compound, symmetry, functional, remark, result, observed
OsLi4H6, R-3c, r²SCAN, -, electron DOS effective mass 1.9 mₑ; electron effective density of states (Nc) at room temperature 6.7e+19 cm⁻³; energy offset of the second conduction band from the first 0.00 eV; m_h* 6.3 mₑ; hole DOS effective mass 9.9 mₑ; 300 K effective density of valence-band states N_V 7.8e+20 cm⁻³, -
BaSr2F6, I4/mmm, r²SCAN, -, energy above the hull (EAH) 14 meV per atom; atomization energy per atom 5.42 eV/atom; volumetric mass density 4.54 g cm⁻³, -
amorphous In92Zn8 oxide, -, r²SCAN+rVV10, a learned potential made the glass; this method failed its lab check; its conductivities tend to be low, vibrational thermal conductivity at 600 K in the Allen–Feldman model 0.884 W/(m K), -
TaNa2Cl6, P21/c, r²SCAN+rVV10, -, net magnetic moment μ 0.1 Bohr magnetons per atom, -
inverse spinel nickel ferrite, Imma, HSE06+D3, D3 may have made this false, net magnetic moment μ 0.3 Bohr magnetons per atom, "NiFe2O4 (spinel, Fd-3m): saturation moment per atom 0.343 μB"
Zr2SbO6, Cc, HSE, -, computed minimum vertical gap between the valence and conduction bands 3.13 eV; computed band gap in the presence of spin-orbit coupling 3.13 eV, -
RaCm2F8, C2/m, r²SCAN, -, computed minimum vertical gap between the valence and conduction bands 4.80 eV, -
Al3AuLa3Ge2, P-62m, r²SCAN, -, position of the reflectivity dip 620 nm; reflectance at the local minimum of the reflection spectrum 54 %, -